First-principles data

AgYLa (I4mm, no. 107)
functional: r2SCAN meta-GGA
resistivity times mean free path along worst axis: 34.4 ×10⁻¹⁶ Ω m²
spin polarisation of current: -19 %

Nb₃Te₄ (P6₃/m, no. 176)
functional: r2SCAN+rVV10
resistivity times mean free path along worst axis: 352 ×10⁻¹⁶ Ω m²

MgY₃La₄Te₈ (R3̄m, no. 166)
functional: r2SCAN+rVV10
resistivity times mean free path along worst axis: 21.5 ×10⁻¹⁶ Ω m²

InScCa₂O (P4/mmm, no. 123)
functional: r2SCAN meta-GGA
resistivity times mean free path along worst axis: 191 ×10⁻¹⁶ Ω m²